Simulation summary

Task: estimate the r²SCAN result for Co5Ni4Ir [No. 1].
Answer: elastic constant (C11) 369 GPa, elastic constant (C12) 143 GPa, elastic constant (C13) 203 GPa, elastic constant (C22) 404 GPa, elastic constant (C23) 150 GPa and elastic constant (C33) 319 GPa

Task: estimate the r²SCAN result for LuCuS2 [No. 156].
Answer: elastic constant (C11) 153 GPa, elastic constant (C12) 51.9 GPa, elastic constant (C13) 48.5 GPa, elastic constant (C33) 153 GPa, elastic constant (C44) 28.7 GPa and elastic constant (C14) 8.8 GPa

Q: What does r²SCAN+rVV10 give for Ba8Rh2Pt [No. 12]?
A: The elastic constant (C46) is -0.2 GPa.

Q: What does r²SCAN+U give for MgNiP2O7 [No. 5]?
A: The elastic constant (C46) is 1.7 GPa.

Task: estimate the r²SCAN+U result for CaLaNiO4 [No. 107].
Answer: elastic constant (C11) 277 GPa, elastic constant (C12) 63.0 GPa, elastic constant (C13) 115 GPa, elastic constant (C33) 260 GPa, elastic constant (C44) 82.3 GPa and elastic constant (C66) 68.1 GPa

Task: estimate the r²SCAN+U result for Li3Ni2SbO6 [No. 12].
Answer: elastic constant (C44) 46.6 GPa, elastic constant (C55) 49.7 GPa, elastic constant (C66) 97.2 GPa, elastic constant (C15) 21.1 GPa, elastic constant (C25) -18.9 GPa and elastic constant (C35) 2.3 GPa

Task: estimate the r²SCAN result for Nb3Ir2Pt [No. 123].
Answer: elastic constant (C11) 451 GPa, elastic constant (C12) 142 GPa, elastic constant (C13) 184 GPa, elastic constant (C33) 461 GPa, elastic constant (C44) 140 GPa and elastic constant (C66) 45.7 GPa

Task: estimate the r²SCAN+rVV10 result for ZnGaAlTe4 [I-4].
Answer: elastic constant (C16) 0.2 GPa